Computed values

compound	symmetry	system	method	remark	result
SmH3	P-3c1	(10-10) surface, ending in H over SmH2	DFT-r2SCAN	-	outward displacement of the outermost H atoms relative to the slab centre -0.33 Å
hexagonal perovskite Ba5Ta4O15	-	K_Ba, 1a site, fractional coordinates 0, 0, 0, growth limit where the defect forms most readily	r2SCAN with HSE06 band edges	further charges may be stable	ΔHf (EF = E_VBM + Eg/2) -0.03 eV
LiCa6Ni5N6	P2/m	-	DFT-PBEsol	-	magnetic moment 0.0 μB/atom
YAgS2	I4_1md, No. 109	-	DFT-r2SCAN	-	energy spacing of the two uppermost valence bands 0.00 eV
ZnO(10-10)/LaCu2 interface	-	-	DFT-r2SCAN	-	interface energy E_int -3.03 J m⁻²
CuMgInF6	P4_2nm, No. 102	-	DFT-r2SCAN	-	E_f -2.7 eV/atom
La4Ir3Ge	Pmm2	at 6 GPa	MS-PBEl	-	N(E) within ~0.2 eV of EF 0.541 states/eV per atom
Ba3As14	P2_1/c, No. 14	C_As, crystallographic site 4e at (0.29, 0.5, 0.19), synthesis conditions most favoring the defect	r2SCAN+rVV10 with HSE06 band edges	further charges may be stable	formation energy E_f of the defect with charge +3 for a Fermi level at the top of the valence band 2.19 eV; formation energy E_f of the defect with charge +2 for a Fermi level at the top of the valence band 2.50 eV; formation energy E_f of the defect with charge +1 for a Fermi level at the top of the valence band 2.39 eV; formation energy E_f of the defect with charge -1 for a Fermi level at the top of the valence band 3.58 eV
RbNa2NiO2	I4/mmm, No. 139	-	DFT-r2SCAN	-	m*_DOS (electrons) 18 m0; effective density of states in the conduction band at 300 K 1.9e+21 cm^-3; separation between the lowest conduction band and the next one of the same spin 0.75 eV; hole effective mass mp* 9.3 m0; valence-band density-of-states effective mass 7.8 m0; valence band effective density of states Nv at 300 K 5.5e+20 cm^-3
Ba10Sb4O3	I4/mmm, No. 139	-	DFT-r2SCAN	-	magnetic moment 0.0 μB/atom
La3Rh2Pt7	R-3m	-	DFT-r2SCAN	-	E_f -0.9 eV/atom
TaSe2	R-3m, No. 166	(0001) in-plane biaxial strain of +3%	optPBE-vdW	-	min. optical phonon freq. at Γ (imag. as negative) 130.3 cm^-1